DFT results

Ti2Na2Sb2O (I4/mmm, #139)
functional: r²SCAN
magnitude of the Ti quadrupole coupling constant: 29.1 MHz
maximum titanium nuclear quadrupole resonance (NQR) frequency: 6.17 MHz
Vzz(Sb): -5.06 ×10²¹ V/m²
asymmetry parameter η of the Sb EFG tensor: 0.01
magnitude of the Sb quadrupole coupling constant: 66.5 MHz
maximum antimony nuclear quadrupole resonance (NQR) frequency: 19.9 MHz

MnBi2Te4 (R-3m, #166)
functional: r²SCAN with spin–orbit coupling
orbital magnetic moment of bismuth with spins along c: -0.002 μB
orbital magnetic moment of manganese with spins along c: 0.019 μB
orbital moment per Bi atom (M ∥ a): -0.001 μB
orbital moment per Mn atom (M ∥ a): 0.016 μB

C8H20Cl3NPd (C2/m, #12)
functional: r²SCAN+rVV10
average QTAIM atomic volume of N: 7.3 Å³
average QTAIM atomic volume of H: 6.2 Å³
average QTAIM atomic volume of Pd: 19.8 Å³
average QTAIM atomic volume of C: 8.7 Å³
average QTAIM atomic volume of Cl: 30.3 Å³

Zn3Cu2MgO6 (P31m, #157)
functional: r²SCAN
isotropic aggregate VS: 2.040 km s⁻¹
θD^el: 304.0 K

Y2Se3 (Fddd, #70), (0 0 1) surface, 18.1 Å thick layer
functional: HSE06
calculated minimum direct band gap: 2.428 eV

Ti6Si2P (P-62m, #189)
functional: r²SCAN
Vzz(Si): 3.10 ×10²¹ V/m²
asymmetry parameter η of the Si EFG tensor: 0.00
Vzz(P): -2.40 ×10²¹ V/m²
asymmetry parameter η of the P EFG tensor: 0.00

AuRhHf (P4/nmm, #129)
functional: r²SCAN
calculated band-gap energy (incl. SOC): 0.00 eV

Sn2Sb2Te4S (P-3m1, #164)
functional: r²SCAN+rVV10
heat of formation: -0.2 eV per atom

BiCd2O6As (Cmc21, #36)
functional: r²SCAN
Vzz(As): -1.60 ×10²¹ V/m²
asymmetry parameter η of the As EFG tensor: 0.96
magnitude of the As quadrupole coupling constant: 12.0 MHz
maximum arsenic nuclear quadrupole resonance (NQR) frequency: 6.88 MHz

U2KSe6 (Pnma, #62)
functional: HSE06
calculated band gap: 1.6 eV

YScN2 (C2), P substituting for N (site 1 of 3), 1 in 24
functional: r²SCAN
cell length a: 5.828 angstrom
length of lattice vector b: 10.06 angstrom
c: 5.825 angstrom
mean dopant-site bond length (CN = 6): 2.548 angstrom
ΔV_atom/V_atom: 2.606 %

K2Co(C2O4)2·6H2O (P21/c, #14)
functional: r²SCAN+U+rVV10
CBM effective mass: 4.40 m_0